r2SCAN with hybrid band edges run on Lu2Si2O7/GaN interface (remark: a learned potential made the glass; this method failed a lab check: barrier for electrons) finished: electron tunneling barrier = 2.745 eV
r2SCAN with HSE06 band edges run on CrB on InAs(110) (remark: this method failed its lab check) finished: n-SBH = -0.57 eV, p-SBH = 0.82 eV
r2SCAN with hybrid band edges run on Ho0.7Mg0.3O1.35/Si3Ge interface (remark: a learned potential made the glass; this method failed its lab check; 4f levels left out) finished: electron tunneling barrier = 1.825 eV, hole tunneling barrier = 2.802 eV
r2SCAN+rVV10 with HSE06 band edges run on cubic NbC(100)/orthorhombic SrCaSi(100) (remark: this method failed a lab check: a barrier's change between two metals on one substrate) finished: n-SBH = 0.69 eV, p-SBH = 0.15 eV
r2SCAN+rVV10 with HSE06 band edges run on cubic FeCo(110)/monoclinic Y2Si2O7(110) (remark: this method failed a lab check: a barrier's change between two metals on one substrate) finished: n-SBH = 2.31 eV, p-SBH = 4.30 eV
r2SCAN+rVV10 with HSE06 band edges run on monolayer SnO on NbSe2 (remark: this method failed a lab check: a barrier's change between two contacts, against spectra) finished: n-SBH = 3.026 eV, p-SBH = 0.962 eV
r2SCAN+rVV10 with HSE06 band edges run on tetragonal ZrAl3(101)/cubic ZrO2(110) (remark: this method failed a lab check: a barrier's change between two metals on one substrate) finished: n-SBH = 0.51 eV, p-SBH = 4.48 eV
r2SCAN+rVV10 with HSE06 band edges run on P4/nmm TaMoN(001) on I41/a SrAu2O4(101) (remark: this method failed a lab check: a barrier's change between two metals on one substrate) finished: n-SBH = 0.96 eV, p-SBH = 2.17 eV
r2SCAN with HSE06 band edges run on Si(111)/Lu5Si3 interface, with interfacial Zr (remark: this method failed its lab check) finished: n-SBH = 0.28 eV, p-SBH = 0.84 eV
r2SCAN with HSE06 band edges run on AlGaN2(0001)/HfSi2 interface (remark: this method failed its lab check) finished: n-SBH = 0.52 eV, p-SBH = 3.67 eV
r2SCAN+rVV10 with HSE06 band edges run on C2/m Ni3Sn4(001) on Pnma MoO3(100) (remark: this method failed a lab check: a barrier's change between two metals on one substrate) finished: n-SBH = 0.27 eV, p-SBH = 2.94 eV
r2SCAN+rVV10 with HSE06 band edges run on Fm-3m NdSe(100) on P63/mmc SrAgP(10-10) (remark: this method failed a lab check: a barrier's change between two metals on one substrate; 4f levels left out) finished: n-SBH = 0.275 eV, p-SBH = 0.668 eV
r2SCAN+rVV10 with HSE06 band edges run on Pmmn Cu3Sn(021) on Pnma Sb2Se3(100) (remark: this method failed a lab check: a barrier's change between two metals on one substrate) finished: n-SBH = 0.50 eV, p-SBH = 0.84 eV
r2SCAN+rVV10 with HSE06 band edges run on tetragonal CoPt(001)/rock-salt NiO(100) (remark: this method failed a lab check: a barrier's change between two metals on one substrate) finished: n-SBH = 2.51 eV, p-SBH = 2.11 eV
r2SCAN+rVV10 with HSE06 band edges run on Co(0001) on TiO2(001) (brookite structure) finished: n-SBH = 0.63 eV
r2SCAN+rVV10 with HSE06 band edges run on CsCl-type ErMg(110)/chalcopyrite CuAlTe2(110) (remark: this method failed a lab check: a barrier's change between two metals on one substrate; 4f levels left out) finished: n-SBH = 0.918 eV, p-SBH = 1.19 eV
r2SCAN with HSE06 band edges run on TaSi2 on Si(001), with segregated Au (remark: this method failed its lab check) finished: n-SBH = 0.63 eV, p-SBH = 0.49 eV
r2SCAN+rVV10 with HSE06 band edges run on MoSSe monolayer (Se side down) in contact with VSe2 (remark: this method failed a lab check: a barrier's change between two contacts, against spectra) finished: n-SBH = 1.427 eV, p-SBH = 0.52 eV
r2SCAN with hybrid band edges, after melting in r2SCAN run on Hf0.6Al0.4O1.8/SiGe interface (remark: this method failed its lab check) finished: electron tunneling barrier = 2.24 eV, hole tunneling barrier = 3.463 eV
r2SCAN with HSE06 band edges run on 4H-SiC(000-1)/CuS2 interface (remark: this method failed its lab check) finished: n-SBH = 1.35 eV, p-SBH = 1.79 eV
r2SCAN+rVV10 with HSE06 band edges run on TaN(10-10) (P-62m)/tetragonal CuGaTe2(103) (remark: this method failed a lab check: a barrier's change between two metals on one substrate) finished: n-SBH = 0.60 eV, p-SBH = 0.60 eV
r2SCAN+rVV10 with HSE06 band edges run on WSi2N4 monolayer in contact with Au(111) (remark: this method failed a lab check: a barrier's change between two contacts, against spectra) finished: n-SBH = 1.45 eV, p-SBH = 1.25 eV
r2SCAN+rVV10 with HSE06 band edges run on WSSe monolayer (Se side down) in contact with ZrC(100) (remark: this method failed a lab check: a barrier's change between two contacts, against spectra) finished: n-SBH = 0.648 eV, p-SBH = 1.28 eV
r2SCAN+rVV10 with HSE06 band edges run on face-centered cubic Pd(100)/triclinic Nb2Se9(001) (remark: this method failed a lab check: a barrier's change between two metals on one substrate) finished: n-SBH = 0.96 eV, p-SBH = 0.53 eV